DFT results

Formula & Symmetry & Method & Result \\
\hline
metallic silver & - & GFN1-xTB (tight binding) & volume of the unit cell (4 atoms) 75.64 Å³ \\
bismuth cobaltate & R3c, no. 161 & DFT-PBEsol & volume of the unit cell (hexagonal axes) 325.6 Å³; number of formula units Z 6 \\